Simulation summary

When rhombohedral B6Sb (R-3m, rhombohedral) is calculated with WC (remark: doubtful: it includes the strain energy of another functional's geometry), the formation energy is 0.02 eV per atom. We ran PBEsol on trigonal C2Hf3N4V3 (P3m1, trigonal) and found that its volume is 10.1 Å³ per atom. When hexagonal Ga3LaNi2 (P6/mmm, hexagonal) is calculated with r²SCAN, the bulk modulus is 115 GPa. When monoclinic CdO6Pb2Te (P21/c, monoclinic) is calculated with r²SCAN, the bulk modulus is 99 GPa. When trigonal ordered Cd0.25Zn0.75S0.75Te0.25 (P3m1, trigonal) is calculated with PET-MAD-S 1.6 (machine-learned potential), the lowest optical phonon at the zone centre (negative if imaginary) is 41.11 cm⁻¹. When F on O's site in Na2Ba2UO2S4 (P-1) (in the growth that favours it most) is calculated with r2SCAN with HSE06 band edges, the formation energy with Fermi level in mid gap is 0.36 eV. When monoclinic Cu3FK2O12P3Zn (P21/m, monoclinic) is calculated with r²SCAN, the elastic constant (C11) is 117 GPa, the elastic constant (C12) is 29.8 GPa, the elastic constant (C13) is 37.5 GPa, the elastic constant (C22) is 90.1 GPa, the elastic constant (C23) is 16.9 GPa and the elastic constant (C33) is 68.4 GPa. When hexagonal B2Ir3Tm (P6/mmm, hexagonal) is calculated with r2SCAN+SOC (remark: The undoped crystal's own electrons and holes change the coefficient by 10 μV/K or more up to 10²¹ per cm³ at 300 K, up to 10²¹ at 600 K and up to 10²¹ at 900 K, and the second set's often at heavier doping and lower temperature too. Those values, of which some even have their sign reversed, hang on the overlap, and on giving electrons and holes the same relaxation time. r2SCAN can close a real gap. In the DFT code and without spin-orbit coupling, HSE06 gives these bands no gap), the undoped Seebeck coefficient (a, 300 K) is -4 μV/K, the undoped Seebeck coefficient (a, 600 K) is -10 μV/K, the undoped Seebeck coefficient (a, 900 K) is -18 μV/K, the undoped Seebeck coefficient (c, 300 K) is -15 μV/K, the undoped Seebeck coefficient (c, 600 K) is -27 μV/K and the undoped Seebeck coefficient (c, 900 K) is -34 μV/K. When tetragonal AlCuGeS4 (I-4, tetragonal) is calculated with HSE06, the computed least direct gap is 3.08 eV. When Ir2LiO4 spinel is calculated with r²SCAN, the magnetic moment is 0.14 μB per atom. When AgPtTeO6 (C2/c) is calculated with r²SCAN, the hole mass (at 17° from [101]) is 1.6 m_e, the hole mass (along b) is 2.0 m_e and the hole mass (at 16° from [10−1]) is 2.4 m_e. When La4Cu3O4Se4 (I-42m) is calculated with r²SCAN, the permittivity at 633 nm (ε1) is 6.3 and the permittivity at 633 nm (ε2) is 1.8. We ran r2SCAN+rVV10 on orthorhombic Bi2CaRh (Cmcm, orthorhombic) and found that its plasma frequency is 3.47 eV, its rms Fermi velocity is 6.36 ×10⁵ m/s, its resistivity times mean free path is 27.0 ×10⁻¹⁶ Ω m², its lowest plasma frequency is 2.41 eV, its highest plasma frequency is 4.86 eV and its resistivity times mean free path along best axis is 14.2 ×10⁻¹⁶ Ω m². We ran vdW-DF3-opt2 on tetragonal Al8CuTi2 (P4/mmm, tetragonal) and found that its density of states within about 0.4 eV of the Fermi level is 0.501 states/eV per atom. We ran OFR2 on cubic BaMoO3 (uniaxial strain ε = -0.5% along [001]) and found that its density of states within about 0.2 eV of the Fermi level is 0.378 states/eV per atom, its energy relative to the unstrained cell is 0.184 meV/atom and its uniaxial stress, positive in tension is -1.010 GPa. We ran PBEsol on Sc2ZrZnN (P4/mmm) and found that its bulk modulus is 128 GPa.